Sc2Ni5B4 (C2) by r2SCAN => hyperbolic bandwidth 0.00 eV, mean ε2 over 800–2500 nm (interband only, no Drude term) 35
Mg3Ag2Ga (P4/mmm) by r2SCAN => hyperbolic bandwidth 0.00 eV, mean ε2 over 800–2500 nm (interband only, no Drude term) 33
TaNb2Mo (P4/mmm, tetragonal) by r2SCAN => hyperbolic bandwidth 0.00 eV, mean ε2 over 800–2500 nm (interband only, no Drude term) 25
HfZr2Pt (P4/mmm, tetragonal) by r2SCAN => hyperbolic bandwidth 0.00 eV, mean ε2 over 800–2500 nm (interband only, no Drude term) 45
Sr3Pd4Ga2 (C2/m, monoclinic) by r2SCAN => hyperbolic bandwidth 0.00 eV, mean ε2 over 800–2500 nm (interband only, no Drude term) 33
InGa4Al (C2/m) by r2SCAN => hyperbolic bandwidth 0.00 eV, mean ε2 over 800–2500 nm (interband only, no Drude term) 89
La2PdAg (P21/m, monoclinic) by r2SCAN => hyperbolic bandwidth 0.00 eV, mean ε2 over 800–2500 nm (interband only, no Drude term) 31
Pt5AgGe (P4/mmm, tetragonal) by r2SCAN => hyperbolic bandwidth 0.00 eV, mean ε2 over 800–2500 nm (interband only, no Drude term) 43
ScAuIn (P63/mmc, hexagonal) by r2SCAN => hyperbolic bandwidth 0.00 eV, mean ε2 over 800–2500 nm (interband only, no Drude term) 22
Ti4Pd3Zn2 (P-3m1, trigonal) by r2SCAN => hyperbolic bandwidth 0.00 eV, mean ε2 over 800–2500 nm (interband only, no Drude term) 45
YbPtIn2 (Cmcm) by r2SCAN => hyperbolic bandwidth 0.00 eV, mean ε2 over 800–2500 nm (interband only, no Drude term) 38
Mg2WB6 (P6/mmm) by r2SCAN => hyperbolic bandwidth 0.71 eV, mean ε2 over 800–2500 nm (interband only, no Drude term) 6.7
CaNiSi (C2/m, monoclinic) by r2SCAN => hyperbolic bandwidth 0.00 eV, mean ε2 over 800–2500 nm (interband only, no Drude term) 24
BaCaZn10 (Pmmm, orthorhombic) by r2SCAN => hyperbolic bandwidth 0.00 eV, mean ε2 over 800–2500 nm (interband only, no Drude term) 37
TaV2Mo8 (C2/m, monoclinic) by r2SCAN => hyperbolic bandwidth 0.00 eV, mean ε2 over 800–2500 nm (interband only, no Drude term) 42
Sc2NiSn6 (Cmmm, orthorhombic) by r2SCAN => hyperbolic bandwidth 0.00 eV, mean ε2 over 800–2500 nm (interband only, no Drude term) 44
SrPdSb (I41md) by r2SCAN+rVV10 => hyperbolic bandwidth 0.12 eV, mean ε2 over 800–2500 nm (interband only, no Drude term) 12
BaCo2Ga3Al6 (P6/mmm, hexagonal) by r2SCAN => hyperbolic bandwidth 0.10 eV, mean ε2 over 800–2500 nm (interband only, no Drude term) 19
La2Ir3ZnSn4 (P-4m2) by r2SCAN => hyperbolic bandwidth 0.00 eV, mean ε2 over 800–2500 nm (interband only, no Drude term) 32
BaTl4 (C2/m, monoclinic) by r2SCAN => hyperbolic bandwidth 0.00 eV, mean ε2 over 800–2500 nm (interband only, no Drude term) 51
Co2NiSi2 (Pmma, orthorhombic) by r2SCAN => hyperbolic bandwidth 0.00 eV, mean ε2 over 800–2500 nm (interband only, no Drude term) 30
Zr2S3 (P-31c) by r2SCAN => hyperbolic bandwidth 0.16 eV, mean ε2 over 800–2500 nm (interband only, no Drude term) 18
HfZr2 (Pnma, orthorhombic) by r2SCAN => hyperbolic bandwidth 0.00 eV, mean ε2 over 800–2500 nm (interband only, no Drude term) 40
Y6Rh5Ga (Immm, orthorhombic) by r2SCAN => hyperbolic bandwidth 0.00 eV, mean ε2 over 800–2500 nm (interband only, no Drude term) 30